CuGa₅Te₈ (P-42m, no. 111) was studied in r2SCAN+rVV10, where its bulk modulus equals 39 GPa.